Computed values

| Formula | Symmetry | Method | Remark | Bulk/shear modulus ratio | Longitudinal sound velocity [km/s] | Shear wave velocity [km/s] | v_m [km/s] | Θ_D [K] | Theoretical minimum κ_L [W/(m·K)] |
|---|---|---|---|---|---|---|---|---|---|
| trirutile-type lithium hexafluorotitanate | - | r²SCAN | - | 1.73 | 5.73 | 3.27 | 3.64 | 494 | 1.4 |
| La8Ge5Bi | I-4 | r²SCAN | metallic, and in good metals electrons carry most of the heat | 1.79 | 3.70 | 2.09 | 2.33 | 222 | 0.45 |
| ScBi3O6 | P2_1/c | r²SCAN | - | 2.31 | 4.80 | 2.52 | 2.81 | 343 | 0.91 |
| CuPt2Fe | I4/mmm | r²SCAN | metallic, and in good metals electrons carry most of the heat | 2.64 | 4.64 | 2.33 | 2.61 | 325 | 0.90 |